Within r²SCAN, MnRh5 (space group Cmmm) (remark: metallic, and in good metals electrons carry most of the heat) is found to have a B/G of 1.75, a longitudinal sound velocity of 5.95 km/s, a shear wave velocity of 3.39 km/s, an average sound velocity of 3.77 km/s, a θD of 468 K and a κ_min of 1.2 W/m·K.

the ScW–a-Al2O3 interface was studied in r²SCAN with HSE06 band edges (remark: a learned potential made the glass; doubtful), where its p-type Schottky barrier equals 4.956 eV.

LuZn (space group Pm-3m) (in the unit cell of ScZn) was studied in PBEsol, where its mean nearest-neighbour distance equals 2.861 angstrom and its avg. NN distance at the Lu site (8 neighbors) equals 2.861 angstrom.

An arsenic atom occupying a silicon lattice site in Si2ON2 (space group Cmc21) was studied in HSE06, where its (1+/1-) CTL above the VBM equals 3.63 eV, its (1+/1-) CTL below the CBM equals 2.96 eV, its (1-/3-) CTL above the VBM equals 5.62 eV and its (1-/3-) CTL below the CBM equals 0.97 eV.

TiNiIrAl (space group F-43m) was studied in r²SCAN, where its stiffness coefficient c11 equals 276 GPa, its stiffness coefficient c12 equals 179 GPa and its stiffness coefficient c44 equals 133 GPa.

CoNiV2Sb4 (space group P-31m) was studied in PET-OMat-S (machine-learned potential), where its incompressibility equals 119 GPa.

The (001) surface plane of Y2NiAlO6 (space group P21/c) (outermost layer half a layer of O, subsurface NiAl, from the bulk band edges) was studied in HSE06, where its surface electron affinity χ equals 4.67 eV.

Ag2HgGeSe2S2 (space group C2) (temperature: 300) was studied in self-consistent phonons (a learned potential corrected by r²SCAN, on DFT's structure as the potential relaxed it when warm), where its minimum static SCPH frequency in the supercell at room temperature with a machine-learned potential corrected to r2SCAN equals 15 1/cm, its static frequency of the softest cell-doubling mode at room temperature (SCPH, r2SCAN-corrected potential) equals 15 1/cm, its static frequency of the lowest Γ-point optical phonon at room temperature from SCPH with an r2SCAN-corrected potential equals 22 1/cm, its lowest optical phonon frequency at q = 0 in the static limit, if the mode is polar, at room temperature from SCPH with a machine-learned potential corrected to r2SCAN equals 22 1/cm, its anharmonicity measure σ including zero-point motion at room temperature from SCPH with an r2SCAN-corrected potential equals 0.34 and its SCPH atomic volume at room temperature using an r2SCAN-corrected potential equals 24.81 Å^3/atom.

Co3NiSi4 (space group P1) was studied in r²SCAN, where its cell volume per atom equals 10.7 Å^3/atom.

Ba4NiSbO8 (space group Cmmm) was studied in r²SCAN+U, where its centroid of the Ba-projected phonon DOS equals 112 1/cm, its centroid of the Ni-projected phonon DOS equals 244 1/cm, its centroid of the Sb-projected phonon DOS equals 239 1/cm and its centroid of the O-projected phonon DOS equals 359 1/cm.

TaVB3 (space group Cmcm) was studied in r²SCAN, where its stiffness coefficient c44 equals 233 GPa, its stiffness coefficient c55 equals 280 GPa and its stiffness coefficient c66 equals 234 GPa.

Within HSE06, MnScF7 (space group P21) is found to have a high-frequency dielectric constant of 2.65, a refractive index of 1.63, a linear birefringence of 0.029, a reflectance R (hν < Eg) of 0.057 and an electronic polarizability αe of 9.14 Å³ per formula unit.